compound  symmetry  functional  result
trigonal WMo2O8  P-3m1  HSE06 hybrid DFT  computed bandgap energy 0.00 eV
orthorhombic CaScGa  Pnma  r2SCAN meta-GGA  electric field gradient (EFG) V_zz at calcium nuclei -0.86 ×10²¹ V/m²; quadrupole asymmetry parameter for calcium 0.76; Ca quadrupolar coupling magnitude 0.851 MHz; max. NQR freq. (Ca) 0.171 MHz; electric field gradient (EFG) V_zz at scandium nuclei 1.44 ×10²¹ V/m²; quadrupole asymmetry parameter for scandium 0.46